compound	space group	functional	result
trigonal YLaAl<sub>2</sub>O<sub>6</sub>	P-3m1, No. 164	DFT (LDA)	volume of the conventional unit cell (10 atoms) 122.2 Å³; volume per atom 12.22 Å³
tetragonal FeRh<sub>2</sub>Ir<sub>5</sub>	I4/mmm, No. 139	DFT (r2SCAN)	cell volume V 221.8 Å³; number of atoms in the cell 16